First-principles data

Crystal & Symmetry & Theory & Result \\
\hline
KCr(C2O4)2·2H2O & C2/m & r2SCAN+U & distance to the convex hull 54 meV per atom; crystallographic density D_x 2.15 g/cm3 \\
RaPdTeO6 & P312 & r2SCAN meta-GGA & distance to the convex hull 0.0 meV per atom; cohesive energy E_c 4.24 eV/atom; crystallographic density D_x 6.46 g/cm3; formation energy per atom including spin-orbit coupling -1.472 eV/atom \\
Cs4GaCl5 & I4 & r2SCAN+rVV10 & distance to the convex hull 106 meV per atom; cohesive energy E_c 3.26 eV/atom; crystallographic density D_x 3.41 g/cm3 \\
BaNiB2O5 & P1 & r2SCAN+U & distance to the convex hull 59 meV per atom; crystallographic density D_x 4.21 g/cm3 \\
C14H16O3S & P-1 & r2SCAN+rVV10 & distance to the convex hull 148 meV per atom; cohesive energy E_c 4.84 eV/atom; crystallographic density D_x 1.38 g/cm3 \\
Pd(SO4)2·2H2O & P21/c & r2SCAN+rVV10 & distance to the convex hull 0.0 meV per atom; cohesive energy E_c 3.97 eV/atom; crystallographic density D_x 3.33 g/cm3 \\
LiBa2Si3 & Fddd & r2SCAN meta-GGA & distance to the convex hull 0.0 meV per atom; cohesive energy E_c 3.80 eV/atom; crystallographic density D_x 3.74 g/cm3 \\
Tl2ReI2Cl4 & C2/m & r2SCAN+rVV10 & distance to the convex hull 16 meV per atom; cohesive energy E_c 3.20 eV/atom; crystallographic density D_x 6.12 g/cm3; formation energy per atom including spin-orbit coupling -0.831 eV/atom \\